First-principles data

| compound | symmetry | method | calculated lowest direct bandgap including spin-orbit interaction [eV] |
|---|---|---|---|
| monoclinic LiAuI$_{4}$ | P2$_{1}$/c | r2SCAN+rVV10 | 0.71 |
| orthorhombic RbLiThSe$_{3}$ | Cmcm | r2SCAN+rVV10 | 2.80 |